Calculated properties

compound, symmetry, case, method, remark, result
Mo(110) on Sc2Si2O7(111) (thortveitite structure), -, -, r²SCAN+rVV10, this method failed a lab check: a work of adhesion's change between two substrates, "ideal work of separation 1.73 J m⁻²; min(W_sep, 2γ_metal) 1.73 J m⁻²; wetting angle θ 119 deg"
a-In₀.₁₄₂₉Ga₀.₁₄₂₉Zn₀.₁₄₂₉O₀.₅₇₁₄, -, ruthenium incorporated on the indium site, HSE06, this method failed its lab check; a learned potential made the glass; often metastable, standard deviation of the (0/-1) charge transition level above the VBM across sites 0.42 eV
LuRh₃B₂, P6/mmm, -, r2SCAN, -, Lu 5d projected DOS at the Fermi level (states/eV per Lu atom) 0.31; Lu 4f projected DOS at the Fermi level (states/eV per Lu atom) 0.002; Rh 4d projected DOS at the Fermi level (states/eV per Rh atom) 0.38; B 2p projected DOS at the Fermi level (states/eV per B atom) 0.19
Sn (100)/Cs₂PtC₂ (101̄0) interface, -, -, r²SCAN+rVV10, -, shortest nearest-neighbor distance across the interface 3.94 angstrom; interface dipole 2.29 eV